Calculated properties

1. Pb2RhRuSc4 (space group #123): r2SCAN unit cell volume 163.8 Å³, number of atoms in the cell 8, volume per atom 20.48 Å³
2. Sr3BaLiB3N6 (space group #166): HSE06 unit cell volume (hexagonal axes) 642.4 Å³, number of atoms in the cell 42, volume per atom 15.29 Å³
3. In3Au2IrY3 (space group #189): r2SCAN unit cell volume (Z = 1) 200.8 Å³
4. MgTa3C (space group Pm-3m): PBEsol unit cell volume 79.29 Å³, number of formula units Z 1
5. Be8VSi7As12P4 (space group #1): r2SCANh unit cell volume (Z = 1) 588.8 Å³
6. LiEuTeF (space group #129): SevenNet-l3i5 (machine-learned potential) unit cell volume 177.4 Å³, number of formula units Z 2, volume per atom 22.18 Å³
7. SnMnMg (space group #129): r2SCAN unit cell volume 125.7 Å³, number of formula units Z 2
8. Sn3LiSe4 (space group #139): r2SCAN+rVV10 unit cell volume 392.3 Å³, number of atoms in the cell 16
9. Mg3Pt2Cu (space group Cmmm): r2SCAN+rVV10 unit cell volume (12 atoms) 182.9 Å³, volume per atom 15.24 Å³
10. Mo3V3Ge2 (space group #155): LAK unit cell volume (hexagonal axes, Z = 3) 350.9 Å³
11. HgCdCs2Sb2 (space group #187): PET-MAD-S 1.6 (machine-learned potential) unit cell volume 245.5 Å³, number of formula units Z 1
12. AuSrP (space group #187): r2SCAN unit cell volume 208.3 Å³, number of atoms in the cell 9